- ScTiMn4 (F-43m), neutral Sc-on-Ti antisite, 24-atom cell, from the pure elements: r2SCAN+rVV10 (remark: doubtful) formation energy E$_{f}$ 0.78 eV
- CsNa$_{3}$(NO$_{3}$)$_{4}$ (No. 155): HSE06 theoretical smallest valence-to-conduction band separation at the same k-point 4.81 eV, theoretical band gap including spin-orbit coupling 4.81 eV
- AgCrSnS$_{4}$ (No. 74): r2SCAN + SOC MAE per unit volume 0.021 MJ/m³, magneto-crystalline anisotropy energy E$_{MCA}$ 0.019 meV per magnetic atom
- interface of SrZr$_{x}$Ti$_{1-x}$O$_{3}$ (x = 0.5) with LaScO$_{3}$ grown on SrZr$_{0.5}$Ti$_{0.5}$O$_{3}$(001): a dielectric-dependent hybrid + SOC (remark: this method failed a lab check: barrier for electrons) CBO (second layer − the first layer) 1.747 eV
- monoclinic Al₅BiSi₂Te₄ (C2/m, #12): HSE06 theoretical bandgap energy 0.98 eV
- TiSn (No. 194): AM05 frequency of the lowest Γ-point optical mode (negative values denote imaginary frequencies) 115.4 cm⁻¹
- Au$_{5}$Al (No. 12): r2SCAN (ρλ)_max (worst transport axis) 12.3 ×10⁻¹⁶ Ω m²
- Nb$_{2}$Fe$_{3}$Ga (No. 194): r2SCAN degree of elongation of the equilibrium particle shape 1.04, flatness of the equilibrium crystal habit 1, dominant facet family's share of the equilibrium crystal shape (ECS) area 31 %, ⟨γ⟩_Wulff 2.46 J/m2, energy of formation of a 5 nm nanocrystal 0.071 eV atom⁻¹, particle sphericity from the Wulff construction 0.98
- Ge$_{2}$Cd$_{2}$SeTe$_{3}$ (No. 156): rev-vdW-DF2 volume per atom 32.7 Å³/atom
- Cu$_{2}$PSe$_{4}$ (No. 121), (1 0 1) facet, film 4.8 angstroms in thickness: PBEsol D(E) averaged from about 0.2 eV below to about 0.2 eV above E$_{F}$ 0.607 states/eV per atom
- CrNi$_{5}$ (No. 65): PBEsol frequency of the lowest Γ-point optical mode (negative values denote imaginary frequencies) 186.0 cm⁻¹
- Pb3Ge2Sn (I-4m2), -2.25% biaxial strain in the (001) plane: PET-MAD-S 1.6 (machine-learned potential) energy difference ΔE with respect to the unstrained lattice 5.987 meV/atom, mean in-plane stress σ$_{∥}$ (positive = tensile) -1.228 GPa